GaNi₆Ti [P4/mmm, #123], [100]–[001] shear strain: +3.6% by HSE06 hybrid DFT => electronic density of states near the Fermi level (within about 0.2 eV) 0.480 states/eV per atom, E_strain 5.981 meV/atom, shear stress τ 4.743 GPa
InAgCs₂Cl₆ double perovskite [Fm3̄m, #225] by r2SCAN+rVV10 shifted to the HSE06 gap => direct absorption coefficient at 589 nm 0.00 per μm, ideal PCE at 0.5 μm absorber thickness (direct transitions only) 5.0 %
NiAl(001)/GaAs(001) interface with Be substituted for Ga, at a coverage of 0.78 × 10¹⁴ atoms cm⁻² by r2SCAN meta-GGA (remark: the reference site may not be converged; an idealized interface; this method failed its lab check on Si and Ge) => segregation energy from bulk GaAs -0.30 eV
Zr₂BiO₂ [I4/mmm, #139] by r2SCAN meta-GGA => theoretical band-gap energy 0.00 eV